Task: estimate the r²SCAN+rVV10 result for SnSr2BaCl8 (Pmmm).
Answer: energy spacing of the two uppermost valence bands 0.73 eV

Q: What does r²SCAN+rVV10 give for C7H13Cl2N3O2 (P2_1)?
A: The energy spacing of the two uppermost valence bands is 0.00 eV.